Sr14Sn3As12 (R3) by HSE06 hybrid DFT → calculated least direct gap 1.51 eV, calculated band gap with spin-orbit coupling 1.46 eV, calculated least direct gap with spin-orbit coupling 1.48 eV
Ti6SiAs2 (P-62m, no. 189) by r2SCAN meta-GGA → wavelength (dip in reflectance) 480 nm, reflectance (dip in reflectance) 39 %
BiB2O4(OH) (P31, no. 144), absolute temperature 300 K by r2SCAN meta-GGA → lattice thermal conductivity within one 100 nm grain (a) 0.91 W/(m K), lattice thermal conductivity within one 100 nm grain (b) 0.91 W/(m K), lattice thermal conductivity within one 100 nm grain (c) 1.8 W/(m K)
SrMg2Ga2N4 (Cm, no. 8) by r2SCAN shifted to the HSE06 gap → refractive index at 589 nm (along b) 2.34, refractive index at 589 nm (at 34° from c) 2.34, refractive index at 589 nm (at 11° from a) 2.38
LaRhSe (P3m1, no. 156) by r2SCAN meta-GGA → unscreened plasma energy of free electrons 1.57 eV, least unscreened plasma energy over polarisations 1.10 eV, lowest plasmon 13.04 eV, sunlight absorbed by an opaque piece 55 %, daylight through a 10 nm film 29 %, width of hyperbolic range 0.00 eV
InAs1−xPx (x = 0.9375)–InxAl1−xAs (x = 0.1875) heterointerface grown on InP(001) by HSE06 + SOC → electron barrier from the first layer into the second 0.507 eV, hole barrier from the first layer into the second -0.064 eV, calculated first layer's gap 1.309 eV, calculated second layer's gap 1.753 eV
Ta3Mo2Mn (Cmmm) by r2SCAN meta-GGA → colour CIELAB (L*) 78, colour CIELAB (a*) 0.00, colour CIELAB (b*) -1, colour CIELAB (C*) 1
CaScB12 (P4/mmm, no. 123) by r2SCAN meta-GGA → electrons per atom (filled shells, Sc 3d) 1.5, band centre from the Fermi level (filled shells, Sc 3d) -2.82 eV, electrons per atom (filled shells, B 2p) 2.5, band centre from the Fermi level (filled shells, B 2p) -5.51 eV
InAl3As2Bi2 (P3m1, no. 156) by r2SCAN50 → calculated smallest direct gap 1.206 eV
Ir6Zn5Si (Immm) by HSE06 hybrid DFT → calculated band gap 0.0 eV
alpha-quartz SiO2 (P3221), Al on Si's site next to Zr on Si's site by PBE0 → transition level above valence band (0/-1) 2.01 eV
RuOsP4 (P2/m, no. 10) by r2SCAN meta-GGA → electron mass (at 11° from the normal to the bc plane) 0.45 m_e, electron mass (along b) 1.1 m_e, electron mass (at 11° from c) 1.5 m_e
amorphous HfO2, interstitial C, mean over sites by HSE06 hybrid DFT (remark: this method failed its lab check; a learned potential made the glass) → effective correlation energy U (charge +3) -1.75 eV, effective correlation energy U (charge +2) 1.78 eV, effective correlation energy U (charge +1) -0.07 eV, effective correlation energy U (charge 0) 0.00 eV, effective correlation energy U (charge -1) -0.25 eV, effective correlation energy U (charge -2) 1.06 eV
AgAuZn6 (R-3, no. 148) by r2SCAN meta-GGA → resistivity times mean free path along worst axis 12.1 ×10⁻¹⁶ Ω m²
SrZnIrO5 (C2/c) by r2SCAN and HSE06 → highest polar longitudinal frequency 809 cm-1
zinc-blende gallium(III) arsenide by r2SCANh → formation energy -0.5 eV per atom [measured: formation enthalpy -71 kJ/mol (298 K)]
YAB (YAl3(BO3)4) (R32), Al on Y's site by DD-RSH-CAM → transition level above valence band (0/-1) 7.11 eV, transition level below conduction band (0/-1) 2.53 eV, transition level above valence band (-1/-2) 7.66 eV, transition level below conduction band (-1/-2) 1.97 eV
Na4GeSe4·14H2O (C2) by r2SCAN+rVV10 shifted to the HSE06 gap → onset of direct absorption at 1 per μm 3.72 eV, calculated onset above band gap 0.29 eV, onset of direct absorption at 10 per μm 3.98 eV, direct absorption at 589 nm 0.00 per μm, efficiency of an ideal solar cell 0.5 μm thick by direct absorption 0.6 %
BaLaFeSbO6 (Cm) by HSE06 hybrid DFT → calculated band gap 2.2 eV
V(100) (Im-3m)/Ba2In2O5(100) (Ima2) stack by r2SCAN+rVV10 → shortest distance across 1.98 Å
V2Fe3Ge2 (R3m, no. 160), (01-12) face, top layer a half-occupied layer of Fe, then 2 Ge, from the bulk band edges by HSE06 hybrid DFT → surface electron affinity 3.9 eV
Y3ScSe4 (Cmmm, no. 65) by HSE06 hybrid DFT → calculated band gap 0.0 eV
Pt2Te (C2/m) by r2SCAN meta-GGA → states at the Fermi level 0.43 per eV per atom
C2H6Zn (P21/c, no. 14), at 4 gigapascals by HSE06+D3 → calculated band gap 5.2 eV
Cs6AgI5 (C2/m, no. 12) by r2SCAN+rVV10 → field gradient Vzz (Ag) -0.03 ×10²¹ V/m², field gradient's asymmetry (Ag) 0.80
Ag2Ga2SeS3 (C2, no. 5), conduction electrons by r2SCAN + SOC → highest power factor over relaxation time (300 K) 1.6 ×10¹⁰ W/(m K² s), highest power factor over relaxation time (600 K) 4.4 ×10¹⁰ W/(m K² s), highest power factor over relaxation time (900 K) 7.8 ×10¹⁰ W/(m K² s)
rutile zinc difluoride (P42/mnm, no. 136), oxygen on the fluorine site by r2SCAN with HSE06 band edges (remark: further charges may be stable) → unpaired electrons (charge 0) 1, unpaired electrons (charge -1) 0.00
Cs2PbBr4 (C2/m, no. 12), +2% (010) biaxial strain, out-of-plane dimension fixed by r2SCAN meta-GGA → lowest optical phonon at the zone centre (negative if imaginary) 32.16 cm⁻¹, mean electronic relative permittivity 3.255, long-wavelength refractive index (mean over directions) 1.804
rock-salt lithium hydride by r2SCAN meta-GGA → bulk modulus 36 GPa [measured: bulk modulus 34.8 GPa (polycrystal, 298 K, isothermal, 7Li isotope, Born-Mayer fit, static compression)]
Ba2PtCuSb2 (P-6m2) by DFT (PBEsol) → lowest optical phonon at the zone centre (negative if imaginary) 38.85 cm⁻¹, resistivity from phonons at 300 K (along c) 3923 μΩ cm, electrons' mean free path at 300 K 7.609 nm
CuFe2InSe4 (I-42m, no. 121), (001) face, top layer a half-occupied layer of Fe, then 2 Se by r2SCAN meta-GGA → surface energy 0.6 J/m²
BaSrHf2O6 (I-42m, no. 121) by HSE06 hybrid DFT → electronic permittivity 4.01, refractive index 2.00, birefringence 0.016, reflectance below the gap 0.111, electronic polarisability 16.9 Å³ per formula unit